Q: What does r2SCAN+SOC give for NbMoCo6 (P-6m2, hexagonal)?
A: The orbital moments (spins along c, Nb) is -0.006 μB and the orbital moments (spins along a, Nb) is -0.004 μB.

Q: What does r2SCAN give for HfTa2Ga (Cmcm)?
A: The field gradient Vzz (Hf) is 14.3 ×10²¹ V/m², the field gradient's asymmetry (Hf) is 0.97, the quadrupole coupling size (Hf) is 1163 MHz, the highest NQR line (Hf) is 224 MHz, the field gradient Vzz (Ga) is -3.50 ×10²¹ V/m² and the field gradient's asymmetry (Ga) is 0.76.